At the r2SCAN level, Mg₂HfO₄ (No. 227) shows a calculated lowest direct bandgap including spin-orbit interaction of 5.39 eV. At the r²SCAN+rVV10 level, TiTaSe (No. 129) shows a mean Bader atomic volume of titanium of 11.2 Å³, a mean Bader atomic volume of tantalum of 19.1 Å³ and a mean Bader atomic volume of selenium of 25.2 Å³. At the r²SCAN+rVV10 with HSE06 band edges level, R-3m BaGeF6(11-20) on R-3m CuInO2(01-12) shows a valence band offset (BaGeF₆ relative to CuInO₂) of -4.97 eV and a conduction band offset (BaGeF₆ relative to CuInO₂) of 1.90 eV. According to r2SCAN, K₂UZrO₆ (No. 225) has a Zr 4d orbital occupancy per atom of 1.7, a zirconium 4d band centre (filled states only, valence band top at zero) of -2.71 eV, an O 2p orbital occupancy per atom of 4.8 and an oxygen 2p band centre (filled states only, valence band top at zero) of -1.75 eV. At the r²SCAN + SOC level, FeCo₂Pt₃ (No. 65) shows a spin-only magnetisation of 1.23 T. At the r2SCAN level, Ag₂GaAlSe₄ (No. 121) shows a crystallographic density D_x of 5.279 g/cm³, a mean nearest-neighbour (NN) spacing of 2.475 Å, a length of lattice vector a of 5.579 Å, a unit-cell edge length c of 12.70 Å and a mean bond length between the Ag site and its 4 nearest neighbours of 2.645 Å. At the PBEsol level, Ga₂PSb (No. 156) (-0.5% uniaxial deformation along [11̄00]) shows an average volume per atom of 24.1 Å³ per atom. At the r2SCAN level, tin at the zinc position (Sn_Zn) in kesterite-type Cu₂ZnGeTe₄ (site fraction 1/4) shows a length of lattice vector a of 6.092 Å, a unit-cell edge length c of 12.10 Å, an average bond length at the dopant site (4 nearest neighbors) of 2.898 Å and a ΔV/V (per-atom volumes) of 3.214 %.